Crystal & Symmetry & System & Method & Remark & Result \\
\hline
CuScHfS$_4$ & Imma, no. 74 & hafnium vacancy defect (Vac$_\text{Hf}$), in the growth that favours it most & r2SCAN with HSE06 band edges & further charges may be stable & energy of defect formation with the Fermi level at the gap centre 3.14 eV \\
AgAsS & Pnma, no. 62 & valence-band holes & HSE06+SOC & - & highest power factor normalised by the relaxation time at 300 K 6.4 ×10¹⁰ W/(m K² s); highest power factor normalised by the relaxation time at 600 K 20 ×10¹⁰ W/(m K² s); highest power factor normalised by the relaxation time at 900 K 36 ×10¹⁰ W/(m K² s) \\
La16Bi16O47S & P1 & - & B3LYP & - & calculated E$_{gap}$ 4.49 eV \\
YCuSi$_2$ & Cmcm, no. 63 & - & r2SCAN with the coupling to phonons & - & linear specific heat coefficient γ$_{el}$ (r2SCAN, incl. any SOC correction) 2.41 mJ/(mol K²) \\
BaCdSb$_2$ & I4/mmm, no. 139 & valence-band holes & r2SCAN+SOC & The undoped crystal's own electrons and holes change the coefficient by 10 μV/K or more up to 10²⁰ per cm³ at 300 K, up to 10²¹ at 600 K and up to 10²¹ at 900 K, and the second set's often at heavier doping and lower temperature too. Those values, of which some even have their sign reversed, hang on the overlap, and on giving electrons and holes the same relaxation time. r2SCAN can close a real gap & Seebeck coefficient S at T = 300 K and doping concentration 1e+18 cm⁻³ 0 uV/K \\
Mg$_3$Y$_3$ZnSi$_2$ & P$\bar{6}$2m, no. 189 & - & r2SCAN & - & ρ 3.948 g cm⁻³; mean nearest-neighbour distance 2.852 angstrom; cell parameter a 7.171 angstrom; cell length c 4.355 angstrom; ⟨d$_{NN}$⟩ (Zn site, 9-fold coordination) 2.867 angstrom \\
thortveitite (Sc$_2$Si$_2$O$_7$) & C2/m, no. 12 & - & r2SCAN+rVV10 & - & m*$_{DOS}$,e 2.03 m0; hole density-of-states effective mass 5.72 m0; smallest splitting between the lowest and next conduction bands near the conduction band minimum 0.57 eV; lightest principal electron mass 1.84 m0; effective electron mass m$_n$* in the direction of largest mass 2.56 m0; energy separation between the CBM and the opposite-spin conduction band edge 0.00 eV \\
YRu$_2$Ge$_2$ & I4/mmm, no. 139 & - & r2SCAN, with independent particles & - & k (film, λ = 193 nm) 1.89; film RI at 193 nm 2.22; layer thickness d (OD = 3, λ = 193 nm) 55 nm \\
Nb7W5 & Cmmm & - & PET-OMat-S (machine-learned potential) & - & lowest zone-center optical phonon frequency (negative if imaginary) 67.87 cm-1 \\
Fe$_4$Co$_8$Al$_3$Si & R$\bar{3}$m, no. 166 & - & r2SCAN & - & N(E$_F$) 0.17 per eV per atom \\
Sc$_4$Rh$_2$CuIn & R$\bar{3}$m, no. 166 & - & r2SCAN & - & electric field gradient V$_{zz}$ at Rh -0.24 ×10²¹ V/m²; EFG asymmetry parameter η at the Rh site 0.00; electric field gradient V$_{zz}$ at Cu 0.86 ×10²¹ V/m²; EFG asymmetry parameter η at the Cu site 0.00; Cu quadrupolar coupling magnitude 4.56 MHz; highest-frequency Cu NQR line 2.28 MHz \\
GeSbTe & Pnna, no. 52 & - & r2SCAN+rVV10 shifted to the HSE06 gap & - & long-wavelength limit of the optical refractive index n$_∞$ 3.57; high-frequency relative permittivity 12.7; refractive index at a wavelength of 589 nm 4.16; zero-frequency electronic birefringence Δn(0) 0.023; Δn at 589 nm 0.149; direct absorption onset at α = 1 μm⁻¹ 1.26 eV \\
Ba$_2$AuO$_2$I & R$\bar{3}$m, no. 166 & - & LDA & without LO-TO splitting & highest Γ-point phonon frequency 596 cm-1 \\
La3Ni4Sn2 & C2/m & - & r2SCAN & - & ⟨V$_{Bader}$⟩(La) 23.4 Å3; ⟨V$_{Bader}$⟩(Ni) 17.5 Å3; ⟨V$_{Bader}$⟩(Sn) 26.6 Å3 \\
W2Re2S5Te3 & P3m1 & - & rev-vdW-DF2 & - & formation energy from the elements -0.41 eV atom⁻¹ \\
Yb2ZnOsO6 & C2/m & - & HSE06 & - & calculated E$_g$^dir 0.88 eV \\